Simulation summary

We ran PET-OMAD-S (machine-learned potential) on Ti₇Rh (space group Immm) and found that its unit cell volume (16 atoms) is 255.3 Å³.

When calcium monoselenide (space group P6₃/mmc) is calculated with HSE06, the unit cell volume is 106.5 Å³ and the number of formula units Z is 2.

When WTiSi2 (space group Imm2) is calculated with r2SCAN, the cell volume is 116.9 Å³ and the number of formula units Z is 2.

We ran PBEsol on WSiC₂ (space group R3m) and found that its cell volume V (hexagonal axes, 12 atoms) is 138.4 Å³ and its volume per atom is 11.54 Å³.

We ran r²SCAN+rVV10 on RbCuAsCl₆ (space group C2) and found that its cell volume V is 510.8 Å³ and its number of atoms in the cell is 18.

We ran r2SCAN on BaMg5Si3 (space group Cmcm) and found that its volume of the conventional unit cell (Z = 4) is 833.4 Å³.

We ran PBEsol on CdZn₃O₄ (space group Pm) and found that its volume of the unit cell is 102.8 Å³, its number of atoms in the cell is 8 and its volume per atom is 12.85 Å³.

We ran PBEsol on CoRu₂ (space group P3̄m1) and found that its conventional cell volume is 225.4 Å³, its number of formula units Z is 6 and its volume per atom is 12.52 Å³.

When normal spinel magnesium aluminum oxide is calculated with r²SCAN+rVV10, the cell volume (Z = 8) is 525.8 Å³.

We ran r²SCAN+rVV10 on Cr₂Co₃Ir₃ (space group Fmmm) (remark: doubtful) and found that its volume of the conventional unit cell is 403.3 Å³ and its number of formula units Z is 4.

We ran PBEsol on Sb₄SeS₅ (space group P2₁/m) and found that its volume of the unit cell is 481.7 Å³ and its number of atoms in the cell is 20.

When NiTi (space group P31m) is calculated with MACE-MPA-0 (machine-learned potential), the unit cell volume is 243.7 Å³ and the number of formula units Z is 9.

When Zr₃Rh₂PdAl₂In (space group Amm2) is calculated with r2SCAN, the unit cell volume (18 atoms) is 322.3 Å³.

When In2Al5PAs6 (space group Cm) is calculated with PET-OMAD-S (machine-learned potential), the unit cell volume is 668.7 Å³, the number of atoms in the cell is 28 and the volume per atom is 23.88 Å³.

When HfZrGeSiO₈ (space group I4̄) is calculated with PBE, the cell volume is 248.8 Å³, the number of formula units Z is 2 and the volume per atom is 10.37 Å³.

We ran LDA on VRh (space group P2/m) and found that its conventional cell volume is 77.75 Å³ and its number of atoms in the cell is 6.

When K₂ZrI₂Br₄ (space group C2/m) is calculated with r²SCAN+rVV10, the conventional cell volume (Z = 2) is 634.7 Å³ and the volume per atom is 35.26 Å³.

We ran r2SCAN on Al₄SiN₂S (space group Fmm2) and found that its conventional cell volume (32 atoms) is 482.1 Å³.

When Nb2VW2Mo4 (space group C2/m) is calculated with r2SCAN, the cell volume (Z = 2) is 286.0 Å³.

When Pt₄Cu₃ (space group P6₃/mmc) is calculated with r2SCAN, the unit-cell volume (Z = 2) is 194.6 Å³.

When AgAlSiO₄ (space group I4̄) is calculated with r2SCAN, the cell volume V (Z = 2) is 189.7 Å³ and the volume per atom is 13.55 Å³.

When InGa₂P₃ (space group Cm) is calculated with PBE, the conventional cell volume (24 atoms) is 543.9 Å³.

We ran PBEsol on Ga₃Pb₂S₂ (space group R3̄m) and found that its volume of the conventional unit cell (hexagonal axes, Z = 3) is 458.5 Å³ and its volume per atom is 21.83 Å³.

When CsMnVF₆ (space group P312) is calculated with SevenNet-0 (machine-learned potential), the unit cell volume (9 atoms) is 178.7 Å³.